Computed values

Within r2SCAN meta-GGA, orthorhombic V₆Mo₅Ir (space group Immm) is found to have an energy above hull of 7 meV/atom, a cohesive energy of 5.55 eV/atom, a states at Fermi level of 0.51 per eV per atom, an unenhanced Sommerfeld coefficient of 14.4 mJ/(mol K²), a density of 9.56 g/cm³ and a formation energy with spin-orbit coupling of -0.272 eV/atom. Within r2SCAN meta-GGA, orthorhombic La₂NiRh (space group Amm2) is found to have an energy above hull of 12 meV/atom, a cohesive energy of 5.02 eV/atom, a states at Fermi level of 0.58 per eV per atom, an unenhanced Sommerfeld coefficient of 5.48 mJ/(mol K²) and a density of 7.86 g/cm³.